| compound | space group | case | theory | remark | electron effective mass m* [m₀] |
|---|---|---|---|---|---|
| ordered In0.2Ga0.8N | Cm, #8 | under 6 GPa | r²SCAN | - | 0.15 |
| CSe2 | Cmce | at 3 GPa | rVV10 | - | 0.68 |
| Ga2AlP3 | Cm | - | PBEsol | doubtful | 0.28 |
| KGd2CuS4 | Cmcm, #63 | - | r²SCAN | - | 0.78 |
| Y3Cu3Sb4 | I-43d, #220 | - | r²SCAN | - | 0.29 |
| NaLiReBr6 | P-31c | - | r²SCAN+rVV10 | - | 7.00 |
| KNaGa2H8 | R-3m | - | r²SCAN | - | 0.45 |
| Rb3Tb3ZrS8 | R-3m | - | r²SCAN+rVV10 | - | 0.73 |